First-principles data

cristobalite-type BAsO4 (I-4) (+1.5% biaxial strain in the (001) plane, other dimensions held) was studied in HSE06 hybrid DFT, where its computed bandgap equals 6.67 eV. Measurements on BP (adamantine, F-43m) at ambient pressure find a band gap of 2.0 eV (300 K). wurtzite boron phosphide (P6_3mc, No. 186) (at 4 GPa) was studied in B3LYP, where its computed bandgap equals 2.45 eV. intermetallic Fe3Rh (P4/mmm, No. 123) was studied in r2SCAN meta-GGA, where its computed bandgap equals 0.00 eV. intermetallic CsRbInGa2 (I4/mmm, No. 139) was studied in r2SCAN meta-GGA, where its computed bandgap equals 0.18 eV.